Simulation summary

VRhCoIr in Pmmm, orthorhombic | BLYP | calculated band gap: 0.00 eV
Bi₂SiO₅ (bismuth metasilicate) in Cmc2₁, orthorhombic | HISS | calculated band gap: 4.63 eV
C₆H₆N₂O₄S in Cc, monoclinic, at 4.5 GPa | TM | calculated band gap: 2.55 eV
AlSe in P63mc | GW (G₀W₀@r²SCAN) | calculated band gap: 2.17 eV